Calculated properties

Task: estimate the r2SCAN with HSE06 band edges result for an Al_{Ga} center in CuAu-ordered Ga0.5Al0.5N (Δμ at the growth limit of lowest defect ΔH_f).
Answer: formation energy ΔE_f with the Fermi level at the center of the bandgap -0.03 eV

Q: What does r2SCAN give for LaCu3Si2 (space group C2/m, monoclinic)?
A: The elastic stiffness constant C46 is 2.0 GPa.

When Ga2O3 (C2/m) is measured, the refractive index is 1.89 (β).
Task: estimate the HSE06+D3 result for monoclinic gallium oxide (remark: of the electrons alone, at long wavelengths).
Answer: refractive index 1.89 and refractive index anisotropy (Δn) 0.0356

Q: What does HSE06 give for the (110) surface of TiAuZn2 (space group F-43m, cubic) (thickness t = 6.6 Å) (remark: doubtful: it includes the strain energy of another functional's geometry)?
A: The surface formation energy is 1.4 J/m2.

Q: What does r2SCAN give for La2Zr2O5Se2 (space group I4/mmm)?
A: The electronic part of the relative permittivity at the r²SCAN level is 5.37.

Task: estimate the r2SCAN+rVV10 result for BiScSe (space group P4/nmm, tetragonal).
Answer: Drude plasma energy ħΩ_p 5.03 eV, root-mean-square Fermi velocity 7.30 ×10⁵ m/s, resistivity–mean free path product (ρλ) 15.3 ×10⁻¹⁶ Ω m², lowest Drude plasma frequency 1.44 eV, largest principal value of ω_p 6.07 eV and best-axis ρλ 10.6 ×10⁻¹⁶ Ω m²

Task: estimate the r2SCAN+U and HSE06 result for Mg2InWO6 (space group P1, triclinic).
Answer: longitudinal e_max 1.11 C/m2, longitudinal d_max 7.1 pC/N, max. shear d coefficient 10.0 pC/N, magnitude of d_h 2.3 pC/N, piezoelectric voltage constant g_33 maximized over crystal orientation 46.7 mV m/N and max. coupling kt² 3.1 %

Task: estimate the r2SCAN+U result for Mn3TeO8 (space group P1, triclinic).
Answer: elastic stiffness constant C44 90.6 GPa, elastic stiffness constant C55 82.9 GPa, elastic stiffness constant C66 105 GPa, elastic stiffness constant C14 -2.5 GPa, elastic stiffness constant C15 -23.3 GPa and elastic stiffness constant C16 -23.6 GPa

Task: estimate the r2SCAN result for In2Al3As3Bi2 (space group Imm2, orthorhombic).
Answer: ΔH_f -0.3 eV atom⁻¹

Task: estimate the MACE-MPA-0 (machine-learned potential) result for a neutral v_{Co} center (site 2 of 3) in Co5Ga3 (space group Cmmm, orthorhombic) (Co-rich environment, 32 atoms per supercell).
Answer: E_form 0.5 eV

Q: What does r2SCAN give for Sc6ZnAs2 (space group P-62m, hexagonal)?
A: The absolute value of the nuclear quadrupole coupling constant of arsenic is 10.8 MHz and the highest ν_NQR(As) is 5.42 MHz.

Q: What does WC give for Na2SrS2 (space group P-3m1, trigonal) (remark: doubtful: it includes the strain energy of another functional's geometry)?
A: The ΔH_f is -1.6 eV atom⁻¹.

Experimentally, KNbO3 (Amm2) has an electronic permittivity of 4.69 and a refractive index of 2.23. Experimentally, KNbO3 (orthorhombic, Amm2) has a size of the birefringence of 0.1789 (single crystal, at 532 nm).
Task: estimate the r2SCAN+D3(BJ) result for rhombohedral KNbO3 (space group R3m).
Answer: minimum optical phonon frequency ω_min at the Γ point (imaginary modes negative) 188.4 1/cm, ε_∞ (isotropic average) 4.981, static refractive index n(0) averaged over directions 2.232 and birefringence (n_e − n_o) -0.088

In experiments on FeSi2 (Cmce), the Young's modulus is 205 GPa.
Task: estimate the r2SCAN result for FeSi2 (space group Cmce).
Answer: modulus of elasticity in shear 147 GPa and E-modulus 354 GPa

Q: What does r2SCAN+U give for a disordered solid solution of ZnxFe1−xCr2O4 (x = 0.75) (space group Fd-3m, cubic)?
A: The average magnitude of the local Fe spin moment (atomic spheres) is 3.32 μ_B and the average magnitude of the local Cr spin moment (atomic spheres) is 2.43 μ_B.

Q: What does r2SCAN+SOC give for CB electrons in Ba2Zr3O8 (space group C2/m, monoclinic)?
A: The Seebeck coefficient (1e+18 cm⁻³ doping, 300 K) is -584 μV K⁻¹, the Seebeck coefficient (1e+19 cm⁻³ doping, 300 K) is -386 μV K⁻¹, the Seebeck coefficient (1e+20 cm⁻³ doping, 300 K) is -194 μV K⁻¹ and the Seebeck coefficient (1e+21 cm⁻³ doping, 300 K) is -75 μV K⁻¹.

Task: estimate the r2SCAN result for NaCuRe2O8 (space group C2/m, monoclinic).
Answer: m*_h,b 1.2 mₑ

Q: What does r2SCAN+rVV10 give for amorphous GeSbSeS (atomic ratio Ge:Sb:Se:S = 7:23:20:50) (remark: a learned potential made the glass)?
A: The harmonic phonon specific heat at 500 K is 0.372 kJ/(kg K) and the harmonic phonon specific heat at 600 K is 0.376 kJ/(kg K).

Q: What does r2SCAN with HSE06 band edges give for a Ti2Cu3 contact on GaAs(001) (remark: this method failed its lab check)?
A: The n-SBH is 0.51 eV and the p-SBH is 0.72 eV.

Q: What does PBE0 give for the S_{O}–Li_{Zn} complex in wurtzite zinc oxide (remark: Li_Zn probably holds its hole too weakly here; the host may rearrange around S_O(+2))?
A: The association energy (positive means attraction) for Li_{Zn}⁻ + S_{O}²⁺ -> (Li_{Zn}–S_{O})⁺ is 1.77 eV.

Task: estimate the r2SCAN+rVV10 result for ZrP2S8 (space group P-4n2).
Answer: m_e* (DOS) 4.0 mₑ, effective density of states in the conduction band at 300 K 2e+20 cm⁻³, gap to the next-higher conduction band 0.00 eV, effective mass of holes 1.9 mₑ, hole density-of-states effective mass 6.7 mₑ and VB effective density of states at 300 K 4.4e+20 cm⁻³

Q: What does WC give for ordered In0.5Al0.25Ga0.25Te (space group I-42m, tetragonal)?
A: The V/N is 30 Å³/atom.

Task: estimate the PBEsol result for BeZn3S3Se (space group R3m, rhombohedral).
Answer: minimum optical phonon frequency ω_min at the Γ point (imaginary modes negative) 49.05 1/cm, ε_∞ (isotropic average) 6.193, static refractive index n(0) averaged over directions 2.489 and birefringence (n_e − n_o) 0.021

Q: What does r2SCAN shifted to the HSE06 gap give for orthorhombic lanthanum yttrium oxide?
A: The index of refraction along a at a wavelength of 589 nm is 2.01, the n_b(589 nm) is 1.97 and the refractive index along the c axis at 589 nm is 2.02.

Q: What does r2SCAN give for Sr2NiPd3Ga4 (space group P-4m2, tetragonal)?
A: The Sr-site V_zz is 0.98 ×10²¹ V/m², the η_Q(Sr) is 0.09, the absolute value of the nuclear quadrupole coupling constant of strontium is 7.26 MHz, the highest ν_NQR(Sr) is 1.21 MHz, the Ni-site V_zz is 1.09 ×10²¹ V/m² and the η_Q(Ni) is 0.00.

Task: estimate the r2SCAN result for Au2ZrSn (space group I4/mmm, tetragonal).
Answer: average interband ε₂ between 800 and 2500 nm 26

Task: estimate the a dielectric-dependent hybrid+SOC result for β-Al1.25In0.25Ga0.5O3/β-Al0.5Ga1.5O3 on β-Al1.5Ga0.5O3(−201) (remark: this method failed a lab check: barrier for holes).
Answer: valence band offset of the first layer with respect to the second layer 0.0109 eV

Q: What does PBEsol give for ordered CaTe0.5S0.5 (space group R3m, rhombohedral) (temperature: 300, grain: 20)?
A: The largest principal value of the PBEsol BTE lattice thermal conductivity tensor at 300 K is 2.45 W/mK, the average lattice thermal conductivity of the isotopically pure crystal at 300 K (BTE, PBEsol) is 1.91 W/mK, the relative contribution of four-phonon processes to the scattering of heat-carrying modes at 300 K, from the Boltzmann transport equation with the PBEsol functional is 13.1 %, the mean free path at which the normalised cumulative κ_ph reaches 0.5 at 300 K in PBEsol BTE calculations is 8.0 nm, the PBEsol lattice thermal conductivity κ_a at T = 300 K from the Peierls–Boltzmann equation is 2.45 W/mK and the κ_L along b at 300 K (BTE, PBEsol) is 2.45 W/mK.

Task: estimate the r2SCAN+DMFT at 600 K with a fixed double counting result for Ca2NiSi (space group Amm2) (double counting: fixed, bands: r2scan, kelvin: 600).
Answer: proportion of states on the magnetic ions at the poorer edge of the DMFT band gap, defined as 0 if the gap is absent or set by a broad band 0.00 %

Q: What does r2SCAN with HSE06 band edges give for a Ga_{Be} center in SrBe2N2 (space group I4/mcm, tetragonal)?
A: The no. of unpaired electrons for defect charge +1 is 0.00, the no. of unpaired electrons for defect charge 0 is 1 and the no. of unpaired electrons for defect charge -1 is 0.00.

In experiments on Zn0.5Mn0.5Se (alloy), the bulk modulus is 55 GPa (ultrasonic).
Task: estimate the r2SCAN result for ZnMnSe2 (space group I-42d, tetragonal).
Answer: bulk modulus K 58 GPa

Q: What does r2SCAN give for corundum-type Mg4Ta2O9?
A: The tantalum 5d occupation number per atom is 2.3, the occupied Ta 5d band center relative to the valence band maximum is -3.38 eV, the oxygen 2p occupation number per atom is 5.2 and the occupied O 2p band center relative to the valence band maximum is -1.93 eV.